## Sr2Y2Se5 (Pnma)
r²SCAN results
unit cell volume (Z = 4): 1036 Å³